DFT results

## olivine-type Ca2SiSe4, 300 K
r2SCAN+rVV10 results
50% thermal conductivity accumulation frequency at 100 nm grain size: 49 1/cm
90% thermal conductivity accumulation frequency at 100 nm grain size: 122 1/cm

## Pt4Pd4Mn [I4/mmm, no. 139]
DFT (r2SCAN) results
Mn spin moment magnitude (with SOC): 4.05 μB
Pd spin moment magnitude (with SOC): 0.24 μB
Pt spin moment magnitude (with SOC): 0.22 μB
total spin mag. moment incl. SO coupling: 5.87 μB per formula unit

## Li2KCs2I5 [C2/m, no. 12]
diffusion Monte Carlo on cohesion (with LDA's fixed nodes) results
E_coh (DMC): 2.91 eV/atom

## HfPtSn [F-43m]
HSE06 with spin-orbit coupling where it matters, averaged at 300 K results
average hole effective mass (HSE06): 0.72 mₑ

## ThS2Cl2 [C2/m]
r2SCAN+rVV10 results
minimum S–S interatomic distance: 2.09 Å
d_NN(Th–Cl): 2.78 Å

## AlCsAsH [P3m1, no. 156], under biaxial strain of +1.6% in the (0001) plane
SCAN results
hole effective mass m_h* harmonically averaged over directions: 1.158 mₑ
elastic strain energy: 3.437 meV/atom
average in-plane stress (tensile positive): 1.405 GPa

## Zr9C [P-3m1]
DFT (r2SCAN) results
net spin moment: 0.00 μB per atom

## galaxite (Al2MnO4)
PBEsol+DMFT at 600 K results
DMFT magnetic-ion character of the band-edge states (lesser of the two edge values, 0 if there is no gap or a broad band defines it): 0.00 %

## Sn2SbSe3 [Immm], 119Sn Mössbauer spectrum
r2SCAN+rVV10 results
Sn IS vs. CaSnO3 or SnO2: 3.59 mm/s
Sn quadrupole splitting: 0.27 mm/s
V_zz at the Sn nucleus: -2.98 ×10²¹ V/m²
Sn-site field-gradient asymmetry parameter: 0.70

## CoRhScGe [F-43m, no. 216], under 15 GPa pressure
DFT (r2SCAN) results
mean atomic volume: 13.2 A^3/atom

## Al2La4O9 [P21/c, no. 14], chlorine at the oxygen position (Cl_O), 4e site at (0.43, 0, 0.11), most favorable growth conditions for the defect
r2SCAN with HSE06 band edges results
remark: further charges may be stable
defect formation energy E^f for a mid-gap Fermi level: 0.19 eV

## AgPd2Mn [P4/mmm, no. 123]
DFT (r2SCAN) results
Mn 3d contribution to N(E_F) in states per eV per Mn atom: 0.16
Pd 4d contribution to N(E_F) in states per eV per Pd atom: 0.14
Ag 4d contribution to N(E_F) in states per eV per Ag atom: 0.038

## AuCa2Ge3 [Fmmm, no. 69]
DFT (r2SCAN) results
net spin moment: 0.00 μB per atom

## PuMnAgO6 [P-31c, no. 163]
DFT (r2SCAN) results
Mn spin moment magnitude (with SOC): 2.41 μB
Pu spin moment magnitude (with SOC): 1.23 μB
total spin mag. moment incl. SO coupling: 3.93 μB per formula unit

## wurtzite GaN [P63mc], Fe on Ga's site
r2SCAN with HSE06 band edges results
E(2+/+) - E_VBM: 0.15 eV
E_CBM - E(2+/+): 3.05 eV
E(+/0) - E_VBM: 0.53 eV
E_CBM - E(+/0): 2.67 eV
E(0/-) - E_VBM: 3.03 eV
E_CBM - E(0/-): 0.16 eV
observed: GaN (P63mc): defect level below the conduction band = 0.5 eV (for Fe, acceptor-like trap, approximate); GaN (wurtzite, P63mc): defect level below the conduction band = 0.7 eV (for Fe, deep acceptor)

## WNbB2 [Pmc21, no. 26]
DFT (r2SCAN) results
C44: 170 GPa
C55: 267 GPa
C66: 211 GPa

## C16H20N2OS [P-1, no. 2]
r2SCAN+rVV10 results
mean Bader atomic volume of carbon: 9.5 Å3
mean Bader atomic volume of hydrogen: 6.7 Å3
mean Bader atomic volume of oxygen: 18.4 Å3
mean Bader atomic volume of nitrogen: 14.2 Å3
mean Bader atomic volume of sulfur: 25.3 Å3

## HfSeS [P3m1, no. 156], superlattice with 1/1 periodicity
r2SCAN+D3(BJ) results
volumetric mass density: 6.785 g/cm^3
average nearest-neighbour interatomic distance: 2.577 Å
a: 3.681 Å
unit-cell parameter c: 6.037 Å
mean S–neighbor distance (3 nearest neighbors): 2.535 Å
mean Se–neighbor distance (3 nearest neighbors): 2.662 Å

## Ir2HfY(110) surface [P4/mmm, no. 123], slab thickness = 6.8 Å
DFT (LDA) results
average DOS within approximately ±0.2 eV of the Fermi level: 0.559 states/eV per atom

## CaTe2 [Pa-3, no. 205], nitrogen at the tellurium position (N_Te), in the growth regime where the defect forms most readily
r2SCAN+rVV10 with HSE06 band edges results
formation energy E_f of the defect with charge +1 for a Fermi level at the top of the valence band: 3.30 eV
formation energy E_f of the defect with charge 0 for a Fermi level at the top of the valence band: 3.78 eV
formation energy E_f of the defect with charge -1 for a Fermi level at the top of the valence band: 4.63 eV

## CuBa2 [I4/mmm, no. 139]
r2SCAN+rVV10 results
reflectance trough wavelength: 470 nm
reflectivity at the dip wavelength: 35 %

## Ga4RhSc5 [P4/mmm, no. 123]
DFT (r2SCAN) results
Sc 3d contribution to N(E_F) in states per eV per Sc atom: 0.54
Rh 4d contribution to N(E_F) in states per eV per Rh atom: 0.66
Ga 4s contribution to N(E_F) in states per eV per Ga atom: 0.042
Ga 4p contribution to N(E_F) in states per eV per Ga atom: 0.17

## FeK2P2S6 [P21/c, no. 14]
DFT (r2SCAN) results
bandgap pressure coefficient α_P: -7.8 meV/GPa
calculated bandgap volume deformation potential α_V: 0.11 eV
calculated slope of the minimum direct gap vs. ln(V/V_0): 0.08 eV
d ln M/d ln V: 0.00
bulk modulus of elasticity: 14.7 GPa

## YSi3(110) surface [I4/mmm, no. 139], top layer a half layer of YSi2, then Si
DFT (r2SCAN) results
directionally averaged tensile surface stress: 1.2 N/m